When CeCsS$_{2}$ in #166 is calculated with r2SCAN+rVV10, the shear modulus is 23.4 GPa, the Young's modulus (Y) is 59.1 GPa, the Poisson's ratio (μ) is 0.26, the crystallographic density D$_{x}$ is 4.44 g cm⁻³, the bulk modulus −V(∂P/∂V) is 41.8 GPa and the universal anisotropic index is 0.66.

In the lab, Ga2S3 (Cc) shows a formation enthalpy of -516.3 kJ/mol, or -1.07 eV/atom (298 K). We ran revTPSS on alpha′-gallium sesquisulfide in #9 and found that its formation energy from the elements is -0.67 eV per atom.

We ran r2SCAN+rVV10 on GeAsTe glass (atomic ratio Ge:As:Te = 17:10:73) (remark: a learned potential made the glass; this method failed its lab check; its conductivities tend to be low) and found that its κ$_{AF}$ at 100 K is 0.117 W/mK, its κ$_{AF}$ at 150 K is 0.121 W/mK, its κ$_{AF}$ at 200 K is 0.122 W/mK, its κ$_{AF}$ at 250 K is 0.123 W/mK, its κ$_{AF}$ at 400 K is 0.124 W/mK and its κ$_{AF}$ at 500 K is 0.124 W/mK.

When Au$_{3}$BiO$_{6}$ in #12 is calculated with r²SCAN, the K$_{0}$ is 106 GPa.

When AlRh$_{2}$Ca in #123 is calculated with r²SCAN, the Rh 4d orbital occupancy per atom is 8.7, the band center ε_4d − E$_{F}$ of occupied Rh states is -2.10 eV, the Al 3p orbital occupancy per atom is 2.0 and the band center ε_3p − E$_{F}$ of occupied Al states is -3.50 eV.

We ran r2SCAN+rVV10 on the (1$\bar{1}$1) face of C$_{18}$H$_{20}$CuN$_{4}$O$_{6}$ in #2 (terminated by H over OH$_{4}$, from the bulk band edges) and found that its E$_{vac}$ − E$_{CBM}$ is 3.81 eV.

When GaMgYGe$_{2}$ in #156 is calculated with r²SCAN, the N(E$_{F}$) is 0.12 per eV per atom.

We ran r²SCAN on AgPdB$_{2}$F$_{8}$ in #164 and found that its lattice parameter along the a axis is 5.145 angstrom, its c lattice constant is 7.407 angstrom, its crystallographic density D$_{x}$ is 3.793 g cm⁻³ and its mean NN distance is 1.582 angstrom.

When Sr2IrH5 in I4mm is calculated with LDA, the lowest optical-branch frequency at the BZ center (negative for an imaginary mode) is 114.9 cm-1.

When Mo4B in P-4m2 is calculated with r²SCAN, the net spin moment is 0.00 μB/atom.

We ran r2SCAN with HSE06 band edges on phosphorus on the gallium site (PGa) in CuAu-ordered GaAs$_{0.5}$P$_{0.5}$ and found that its ZPL (h⁺ capture at q = 0) is 0.96 eV, its lattice relaxation energy for hole capture by the 0 charge state is 0.18 eV, its mean phonon energy E$_{ph}$ for capture of a hole by the 0 charge state is 31 meV, its classical energy barrier for hole capture by multiphonon emission at charge 0 is 0.86 eV, its free-to-bound emission peak (radiative hole capture, initial q = 0) is 0.78 eV and its emission bandwidth at 300 K for hole capture by a center of charge 0 is 0.24 eV.

When RuNiP$_{4}$ in #10 is calculated with r²SCAN, the real relative permittivity (n² − k²) at 633 nm is 19 and the imaginary part of the dielectric constant at a wavelength of 633 nm is 13.